DFT results

crystal  symmetry  functional  result
orthorhombic Ti5Ta2Pd  Fmm2  DFT-r2SCAN  mean Bader basin volume V_Bader of Ti 12.4 Å³; mean Bader basin volume V_Bader of Ta 24.2 Å³; mean Bader basin volume V_Bader of Pd 23.9 Å³
C14H15AlBCl4NO2  P-1  r2SCAN+rVV10  mean Bader basin volume V_Bader of Cl 35.5 Å³
trigonal TlCaUCl6  P-31c  r2SCAN+U  mean Bader basin volume V_Bader of Tl 34.7 Å³; mean Bader basin volume V_Bader of Ca 13.2 Å³; mean Bader basin volume V_Bader of U 22.0 Å³; mean Bader basin volume V_Bader of Cl 36.9 Å³
orthorhombic Sc2Cu4Ga3  Cmce  DFT-r2SCAN  mean Bader basin volume V_Bader of Sc 11.7 Å³; mean Bader basin volume V_Bader of Cu 15.8 Å³; mean Bader basin volume V_Bader of Ga 16.6 Å³
Zr2ON2  P1  DFT-r2SCAN  mean Bader basin volume V_Bader of Zr 10.9 Å³; mean Bader basin volume V_Bader of O 13.3 Å³; mean Bader basin volume V_Bader of N 15.0 Å³
hexagonal Y8AuIn3  P63mc  DFT-r2SCAN  mean Bader basin volume V_Bader of Y 20.1 Å³; mean Bader basin volume V_Bader of Au 42.4 Å³; mean Bader basin volume V_Bader of In 44.7 Å³
monoclinic PdAuGa2  C2/m  DFT-r2SCAN  mean Bader basin volume V_Bader of Pd 18.8 Å³; mean Bader basin volume V_Bader of Au 22.5 Å³; mean Bader basin volume V_Bader of Ga 14.4 Å³
monoclinic LaTbNBr3  C2/m  r2SCAN+rVV10  mean Bader basin volume V_Bader of La 20.9 Å³; mean Bader basin volume V_Bader of Tb 16.4 Å³; mean Bader basin volume V_Bader of N 17.8 Å³; mean Bader basin volume V_Bader of Br 35.9 Å³
monoclinic V3WIr6  P21/m  DFT-r2SCAN  mean Bader basin volume V_Bader of V 8.9 Å³; mean Bader basin volume V_Bader of W 13.0 Å³; mean Bader basin volume V_Bader of Ir 16.7 Å³
Ga2V3O8  C2/c  r2SCAN+U  mean Bader basin volume V_Bader of Ga 8.7 Å³; mean Bader basin volume V_Bader of V 7.5 Å³; mean Bader basin volume V_Bader of O 12.5 Å³
rhombohedral NaSr3Mg8  R3m  DFT-r2SCAN  mean Bader basin volume V_Bader of Na 12.0 Å³; mean Bader basin volume V_Bader of Sr 24.8 Å³; mean Bader basin volume V_Bader of Mg 35.1 Å³
tetragonal LaZn2Ge2  P4/nmm  DFT-r2SCAN  mean Bader basin volume V_Bader of La 22.9 Å³; mean Bader basin volume V_Bader of Zn 15.7 Å³; mean Bader basin volume V_Bader of Ge 22.6 Å³
cubic Y4PtIn12  Im-3m  DFT-r2SCAN  mean Bader basin volume V_Bader of Y 18.0 Å³; mean Bader basin volume V_Bader of Pt 25.3 Å³; mean Bader basin volume V_Bader of In 26.0 Å³
CaIn2I8  C2/m  r2SCAN+rVV10  mean Bader basin volume V_Bader of Ca 14.6 Å³; mean Bader basin volume V_Bader of In 21.6 Å³; mean Bader basin volume V_Bader of I 51.7 Å³
tetragonal Ba2Ca2BiSbO  I4mm  r2SCAN+rVV10  mean Bader basin volume V_Bader of Ba 30.0 Å³; mean Bader basin volume V_Bader of Ca 14.2 Å³; mean Bader basin volume V_Bader of Bi 54.4 Å³; mean Bader basin volume V_Bader of Sb 53.1 Å³; mean Bader basin volume V_Bader of O 17.7 Å³
hexagonal CaMg14Zr  P-6m2  DFT-r2SCAN  mean Bader basin volume V_Bader of Ca 16.1 Å³; mean Bader basin volume V_Bader of Mg 19.8 Å³; mean Bader basin volume V_Bader of Zr 83.4 Å³
cubic Cu7P  Fm-3m  DFT-r2SCAN  mean Bader basin volume V_Bader of Cu 11.1 Å³; mean Bader basin volume V_Bader of P 14.9 Å³
rhombohedral AuSnS2  R-3m  r2SCAN+rVV10  mean Bader basin volume V_Bader of Au 31.9 Å³; mean Bader basin volume V_Bader of Sn 18.4 Å³; mean Bader basin volume V_Bader of S 25.6 Å³
Sr3Pd3Au  C2/m  DFT-r2SCAN  mean Bader basin volume V_Bader of Sr 20.4 Å³; mean Bader basin volume V_Bader of Pd 31.3 Å³; mean Bader basin volume V_Bader of Au 29.1 Å³
orthorhombic Y6AuTe2  Pnma  r2SCAN+rVV10  mean Bader basin volume V_Bader of Y 22.8 Å³; mean Bader basin volume V_Bader of Au 40.1 Å³; mean Bader basin volume V_Bader of Te 39.7 Å³
monoclinic CoRhSe4  P21/c  DFT-r2SCAN  mean Bader basin volume V_Bader of Co 11.4 Å³; mean Bader basin volume V_Bader of Rh 15.6 Å³; mean Bader basin volume V_Bader of Se 20.1 Å³
orthorhombic Y2Pt3Ga5  Cmc21  DFT-r2SCAN  mean Bader basin volume V_Bader of Y 14.7 Å³; mean Bader basin volume V_Bader of Pt 24.6 Å³; mean Bader basin volume V_Bader of Ga 15.3 Å³
tetragonal Ti2RhPtCu2Al2  P-4m2  DFT-r2SCAN  mean Bader basin volume V_Bader of Ti 9.5 Å³; mean Bader basin volume V_Bader of Rh 23.6 Å³; mean Bader basin volume V_Bader of Pt 25.9 Å³; mean Bader basin volume V_Bader of Cu 14.7 Å³; mean Bader basin volume V_Bader of Al 7.2 Å³
tetragonal Co4Rh5  I4/mmm  DFT-r2SCAN  mean Bader basin volume V_Bader of Co 10.8 Å³; mean Bader basin volume V_Bader of Rh 14.5 Å³